Simulation summary

We ran PBEsol on BeMg3STe3 (R3m) and found that its cell volume (hexagonal axes, Z = 3) is 657.4 Å³ and its volume per atom is 27.39 Å³.

When Cu3Ti (Pmmn) is calculated with MACE-MPA-0 (machine-learned potential), the cell volume is 105.0 Å³, the number of formula units Z is 2 and the volume per atom is 13.13 Å³.

When D1a Ni4W is calculated with r2SCAN, the conventional cell volume is 113.5 Å³, the number of formula units Z is 2 and the volume per atom is 11.35 Å³.

When In3Te (Imma) is calculated with r²SCAN+rVV10, the cell volume is 454.2 Å³ and the number of atoms in the cell is 16.

When MoRuHfN3 (I4mm) is calculated with PET-OMat-S (machine-learned potential), the unit-cell volume is 129.7 Å³ and the number of formula units Z is 2.

We ran PBEsol on MoSiGe (P3_212) and found that its cell volume is 126.1 Å³ and its number of atoms in the cell is 9.

We ran HSE06 on GeO2 (Pnma) and found that its unit cell volume is 154.1 Å³, its number of formula units Z is 4 and its volume per atom is 12.84 Å³.

We ran PBEsol on SnSiO4 (P-42_1m) and found that its unit cell volume is 118.9 Å³ and its number of atoms in the cell is 12.

We ran r2SCAN on K4SiO4 (P2_1/c) and found that its unit cell volume (Z = 4) is 628.9 Å³ and its volume per atom is 17.47 Å³.

When Mg2Ca (I4/mmm) is calculated with r2SCAN, the volume of the conventional unit cell is 168.8 Å³ and the number of formula units Z is 2.

We ran PBEsol on WV3N4 (P-3m1) and found that its unit cell volume (8 atoms) is 70.44 Å³ and its volume per atom is 8.805 Å³.

We ran r2SCAN on Cu7Mg6 (R-3m) and found that its unit cell volume (hexagonal axes) is 589.3 Å³ and its number of atoms in the cell is 39.